## Mn5Al8 (I-43m)
r2SCAN meta-GGA results
energy above hull: 11 meV/atom
cohesive energy: 3.73 eV/atom
states at Fermi level: 0.35 per eV per atom
unenhanced Sommerfeld coefficient: 10.9 mJ/(mol K²)
density: 4.41 g/cm³

## Ba₂NiNbO₆ (Fm3̄m, No. 225)
r2SCAN+U results
energy above hull: 66 meV/atom
states at Fermi level: 0.15 per eV per atom
unenhanced Sommerfeld coefficient: 3.6 mJ/(mol K²)
density: 6.63 g/cm³

## La2Zn3Ga5 (P-4m2)
r2SCAN meta-GGA results
energy above hull: 30 meV/atom
cohesive energy: 3.21 eV/atom
states at Fermi level: 0.28 per eV per atom
unenhanced Sommerfeld coefficient: 6.5 mJ/(mol K²)
density: 6.93 g/cm³

## TiV₆Al₂ (C2/m, No. 12)
r2SCAN meta-GGA results
energy above hull: 79 meV/atom
cohesive energy: 4.60 eV/atom
states at Fermi level: 0.53 per eV per atom
unenhanced Sommerfeld coefficient: 11.34 mJ/(mol K²)
density: 5.17 g/cm³

## La₅Au₄Ga (P4/mmm, No. 123)
r2SCAN meta-GGA results
energy above hull: 62 meV/atom
cohesive energy: 4.41 eV/atom
states at Fermi level: 0.67 per eV per atom
unenhanced Sommerfeld coefficient: 15.8 mJ/(mol K²)
density: 9.60 g/cm³
formation energy with spin-orbit coupling: -0.808 eV/atom

## Ba₂Eu₂Cu₂Ti₂O₁₁ (P4/mmm, No. 123)
r2SCAN+U results
energy above hull: 8 meV/atom
states at Fermi level: 0.31 per eV per atom
unenhanced Sommerfeld coefficient: 13.7 mJ/(mol K²)
density: 6.79 g/cm³

## YSc4O (Cmcm)
r2SCAN meta-GGA results
energy above hull: 134 meV/atom
cohesive energy: 4.79 eV/atom
states at Fermi level: 0.89 per eV per atom
unenhanced Sommerfeld coefficient: 12.60 mJ/(mol K²)
density: 3.75 g/cm³

## Ba₃Bi₂CdO₉ (P3̄m1, No. 164)
r2SCAN meta-GGA results
energy above hull: 5 meV/atom
cohesive energy: 4.43 eV/atom
states at Fermi level: 0.09 per eV per atom
unenhanced Sommerfeld coefficient: 3.1 mJ/(mol K²)
density: 7.67 g/cm³
formation energy with spin-orbit coupling: -1.880 eV/atom

## Rb₂PaNpTe₄ (P2/m, No. 10)
r2SCAN+rVV10 results
energy above hull: 10 meV/atom
cohesive energy: 4.21 eV/atom
states at Fermi level: 0.27 per eV per atom
unenhanced Sommerfeld coefficient: 5.12 mJ/(mol K²)
density: 6.28 g/cm³
formation energy with spin-orbit coupling: -1.247 eV/atom

## CrGeON (P4/nmm, No. 129)
r2SCAN+rVV10 results
energy above hull: 576 meV/atom
cohesive energy: 4.54 eV/atom
states at Fermi level: 0.17 per eV per atom
unenhanced Sommerfeld coefficient: 1.56 mJ/(mol K²)
density: 4.93 g/cm³

## Mg6Rh5Au (Cmmm)
r2SCAN meta-GGA results
energy above hull: 0.0 meV/atom
cohesive energy: 3.93 eV/atom
states at Fermi level: 0.40 per eV per atom
unenhanced Sommerfeld coefficient: 11.4 mJ/(mol K²)
density: 7.88 g/cm³
formation energy with spin-orbit coupling: -0.522 eV/atom

## YHfRh (Pnma, No. 62)
r2SCAN meta-GGA results
energy above hull: 0.0 meV/atom
cohesive energy: 5.98 eV/atom
states at Fermi level: 0.81 per eV per atom
unenhanced Sommerfeld coefficient: 5.73 mJ/(mol K²)
density: 9.30 g/cm³
formation energy with spin-orbit coupling: -0.678 eV/atom

## MgAg₄Zn₅ (P4/mmm, No. 123)
r2SCAN meta-GGA results
energy above hull: 46 meV/atom
cohesive energy: 2.10 eV/atom
states at Fermi level: 0.23 per eV per atom
unenhanced Sommerfeld coefficient: 5.3 mJ/(mol K²)
density: 8.23 g/cm³

## Pm₇AgCl₁₂ (R3̄, No. 148)
r2SCAN+rVV10 results
energy above hull: 93 meV/atom
states at Fermi level: 0.29 per eV per atom
unenhanced Sommerfeld coefficient: 13.4 mJ/(mol K²)
density: 4.60 g/cm³
net moment without 4f moments: 2.71 μB per formula unit

## Sc₄CS₃ (I4/mmm, No. 139)
r2SCAN meta-GGA results
energy above hull: 75 meV/atom
cohesive energy: 5.87 eV/atom
states at Fermi level: 0.36 per eV per atom
unenhanced Sommerfeld coefficient: 6.80 mJ/(mol K²)
density: 3.60 g/cm³

## LaCo₂Ga₂B (P4/mmm, No. 123)
r2SCAN meta-GGA results
energy above hull: 81 meV/atom
cohesive energy: 4.63 eV/atom
states at Fermi level: 0.39 per eV per atom
unenhanced Sommerfeld coefficient: 5.46 mJ/(mol K²)
density: 7.45 g/cm³

## CaCoSi (P4/nmm)
r2SCAN+rVV10 results
energy above hull: 19 meV/atom
cohesive energy: 4.48 eV/atom
states at Fermi level: 0.48 per eV per atom
unenhanced Sommerfeld coefficient: 3.36 mJ/(mol K²)
density: 3.75 g/cm³

## Ba₂CaPd₄Sb₃ (P4̄m2, No. 115)
r2SCAN+rVV10 results
energy above hull: 21 meV/atom
cohesive energy: 4.21 eV/atom
states at Fermi level: 0.48 per eV per atom
unenhanced Sommerfeld coefficient: 11.2 mJ/(mol K²)
density: 7.47 g/cm³
formation energy with spin-orbit coupling: -0.918 eV/atom

## Co₂Pd₂O₇ (Fd3̄m, No. 227)
r2SCAN+U results
energy above hull: 136 meV/atom
states at Fermi level: 0.33 per eV per atom
unenhanced Sommerfeld coefficient: 8.5 mJ/(mol K²)
density: 6.60 g/cm³

## HfZrMo₄ (F4̄3m, No. 216)
r2SCAN meta-GGA results
energy above hull: 1 meV/atom
cohesive energy: 5.91 eV/atom
states at Fermi level: 0.49 per eV per atom
unenhanced Sommerfeld coefficient: 6.90 mJ/(mol K²)
density: 9.99 g/cm³
formation energy with spin-orbit coupling: -0.149 eV/atom

## Y₈RhZn₂ (C2/m, No. 12)
r2SCAN meta-GGA results
energy above hull: 57 meV/atom
cohesive energy: 4.04 eV/atom
states at Fermi level: 0.60 per eV per atom
unenhanced Sommerfeld coefficient: 15.6 mJ/(mol K²)
density: 5.34 g/cm³

## La2PdPt (P21/m)
r2SCAN meta-GGA results
energy above hull: 0.0 meV/atom
cohesive energy: 5.48 eV/atom
states at Fermi level: 0.72 per eV per atom
unenhanced Sommerfeld coefficient: 6.80 mJ/(mol K²)
density: 9.45 g/cm³
formation energy with spin-orbit coupling: -1.051 eV/atom

## Na₃CaCe₂S₆ (C2/m, No. 12)
r2SCAN meta-GGA results
energy above hull: 0.0 meV/atom
cohesive energy: 4.60 eV/atom
states at Fermi level: 0.89 per eV per atom
unenhanced Sommerfeld coefficient: 25.2 mJ/(mol K²)
density: 3.38 g/cm³

## Zr3NiCu2 (Cmmm)
r2SCAN meta-GGA results
energy above hull: 83 meV/atom
cohesive energy: 5.10 eV/atom
states at Fermi level: 0.85 per eV per atom
unenhanced Sommerfeld coefficient: 12.00 mJ/(mol K²)
density: 7.49 g/cm³